1. sodium antimony disulfide (space group R$\bar{3}$m): r2SCAN+rVV10 volume of the unit cell (hexagonal axes) 268.8 Å³, number of formula units Z 3
2. Rb$_2$NbO$_3$F (space group I4mm): r2SCAN volume of the unit cell 232.0 Å³, number of formula units Z 2